CaPtGe2 in Immm, No. 71 was studied in HSE06 with spin–orbit coupling, where its undoped conductivity over relaxation time (c, 300 K) equals 240 ×10¹⁸ per Ω m s, its undoped conductivity over relaxation time (c, 600 K) equals 230 ×10¹⁸ per Ω m s and its undoped conductivity over relaxation time (c, 900 K) equals 230 ×10¹⁸ per Ω m s.

Within GFN1-xTB (tight binding), AgCu8 in R-3, No. 148 is found to have an energy relative to the I4/mmm structure of -20.34 meV/atom.

Cu2ZrTe2Se in C2/m, No. 12 was studied in r2SCAN, where its formation energy equals -0.72 eV/atom.

Within rVV10, CO2 in C2/c (at 6 GPa) is found to have an electron effective mass of 0.69 m_e.

Cu2MgSiSe2S2 in C2, No. 5 was studied in r2SCAN, where its electron Frohlich coupling equals 0.332, its electron polaron binding equals 14 meV, its electron polaron mass equals 0.23 m_e, its hole Frohlich coupling equals 0.697, its hole polaron binding equals 29 meV and its hole polaron mass equals 1.2 m_e.

a-W40Mo31Al29 was studied in r2SCAN (remark: a learned potential made the glass), where its density equals 11.624 g/cm³, its mean coordination equals 12.507, its mean bond length equals 2.838 Å and its formation energy equals 0.178 eV/atom.

Within r2SCAN, PdSnSe2(11-20) surface in R-3m, No. 166 (5.9-Å-thick slab) is found to have a density of states within about 0.2 eV of the Fermi level of 0.593 states/eV per atom.

AgBF4 in Cmcm, No. 63 was studied in r2SCAN, where its nearest neighbours (B–F) equals 1.40 Å and its nearest neighbours (Ag–F) equals 2.49 Å.

CaS2 in I4/mcm, No. 140 was studied in PBEsol, where its lowest optical phonon at the zone centre (negative if imaginary) equals 89.59 cm⁻¹, its mean electronic relative permittivity equals 6.511, its mean linear thermal expansion coefficient at 300 K equals 15.12 10⁻⁶/K, its thermal expansion coefficient across the c axis at 300 K equals 10.96 10⁻⁶/K, its thermal expansion coefficient along the c axis at 300 K equals 23.42 10⁻⁶/K and its mean Grüneisen parameter at 300 K equals 1.488.

GeO in Pmn21, No. 31 was studied in r2SCAN (remark: signs depend on the cell's orientation), where its second-harmonic coefficient (d33) equals 25.2 pm/V, its second-harmonic coefficient (d32) equals 20.6 pm/V and its second-harmonic coefficient (d31) equals -5.83 pm/V.

Within HSE06, Mg2Hg5STe6 in Cm, No. 8 is found to have a density of 6.583 g/cm³, a mean distance to the nearest neighbour of 2.727 Å, a lattice constant b of 4.570 Å, a lattice constant c of 6.394 Å, a β of the conventional cell of 101.2 ° and a mean distance from the Hg site to its 4 nearest neighbours of 2.805 Å.

KAlF4 in P21/m, No. 11 (absolute temperature 300 K) was studied in r2SCAN, where its lattice thermal conductivity equals 3.5 W/(m K), its isotopically pure lattice thermal conductivity equals 3.5 W/(m K), its lattice thermal conductivity in 100 nm grains equals 3.2 W/(m K), its lattice thermal diffusivity equals 1.4 mm²/s, its isochoric heat capacity equals 2.46 MJ/(m³ K) and its heat capacity weighted anharmonic linewidth percent of frequency equals 3.9.

Cu6TaVS8 in P-4m2, No. 115 (absolute temperature 600 K) was studied in r2SCAN, where its lattice thermal conductivity equals 2.5 W/(m K), its isotopically pure lattice thermal conductivity equals 2.5 W/(m K), its lattice thermal conductivity in 100 nm grains equals 1.5 W/(m K), its lattice thermal diffusivity equals 1.2 mm²/s, its isochoric heat capacity equals 2.00 MJ/(m³ K) and its heat capacity weighted anharmonic linewidth percent of frequency equals 5.5.

Within an independent-particle absorption spectrum (r2SCAN+rVV10, shifted to HSE06's gap), CsYP2Se6 in P312, No. 149 (remark: by direct transitions alone, 0.28 eV above the indirect gap) is found to have a photon energy at which absorption reaches 1 per μm of 3.42 eV.

Fm-3m ScAs(100) on P63mc ZnO(10-10), fit 2 was studied in r2SCAN+rVV10 with HSE06 band edges (remark: this method failed a lab check: a barrier's change between two metals on one substrate), where its electron barrier equals -0.0470 eV and its hole barrier equals 2.57 eV.

CaCdSi in F-43m, No. 216 was studied in HSE12s, where its volume equals 25.1 Å³/atom.